Calculated properties

Pt-Au-Zn compound Pt10Au3Zn3 [P4/mmm, No. 123] by DFT (r2SCAN) -> volume of the conventional unit cell 490.6 Å³, number of atoms in the cell 32
lanthanum rhodium nickel boride LaRh2NiB [P4/mmm, No. 123] by r2SCAN-L -> volume of the conventional unit cell (5 atoms) 75.34 Å³, volume per atom 15.07 Å³
hafnium zirconium carbide Hf3ZrC2 [R-3m, No. 166] by DFT (r2SCAN) -> volume of the conventional unit cell (hexagonal axes) 595.8 Å³, number of formula units Z 6
NiOsSb6 [C2/m] by r2SCAN+rVV10 -> volume of the conventional unit cell (32 atoms) 781.8 Å³
Al5NP3As [R3m] by MACE-MPA-0 (machine-learned potential) -> volume of the conventional unit cell (hexagonal axes) 572.1 Å³, number of formula units Z 3, volume per atom 19.07 Å³
Zn2HgSSe2 [P1, No. 1] by DFT-PBEsol (remark: doubtful: it relaxed to a cell whose proportions differ from the given one's by over 8%) -> volume of the conventional unit cell 138.7 Å³, number of formula units Z 1
strontium iridium silicide Sr3Ir4Si4 [I-43m, No. 217] by DFT (r2SCAN) -> volume of the conventional unit cell 432.3 Å³, number of formula units Z 2, volume per atom 19.65 Å³
KSbF6 [P42/mcm, No. 132] by r2SCAN+rVV10 -> volume of the conventional unit cell (Z = 2) 256.6 Å³
CuCd2AlS4 [I-4] by PET-OMAD-S (machine-learned potential) -> volume of the conventional unit cell 337.5 Å³, number of atoms in the cell 16
Li3NpSn2S6 [C2/m] by DFT (r2SCAN) -> volume of the conventional unit cell 498.7 Å³, number of atoms in the cell 24
lithium tantalum niobium oxide Li2TaNbO6 [Fm-3m, No. 225] by SevenNet-l3i5 (machine-learned potential) -> volume of the conventional unit cell 501.9 Å³, number of formula units Z 4
Y5Pd2Te2 [Cmce] by DFT (r2SCAN) -> volume of the conventional unit cell (36 atoms) 954.7 Å³
Rh2Cu3 [I4/mmm] by hybrid DFT (HSE06) (remark: doubtful) -> volume of the conventional unit cell 129.4 Å³, number of atoms in the cell 10, volume per atom 12.94 Å³
Mg-Nb-W compound Mg2Nb3W5 [P4/nmm, No. 129] by DFT (r2SCAN) -> volume of the conventional unit cell 1419 Å³, number of formula units Z 8
lead mercury fluoride PbHgF6 [R-3, No. 148] by r2SCAN+rVV10 -> volume of the conventional unit cell (hexagonal axes) 366.2 Å³, number of atoms in the cell 24, volume per atom 15.26 Å³
Zr6C2ON3 [C2/m] by DFT (r2SCAN) -> volume of the conventional unit cell 298.8 Å³, number of formula units Z 2